Crystal, Space group, Theory, Ordinary-ray index of refraction at a wavelength of 589 nm, Refractive index n_c at 589 nm
tetragonal Sr4Sn3O10, "I4/mmm, tetragonal", r2SCAN shifted to the HSE06 gap, 1.91, 1.92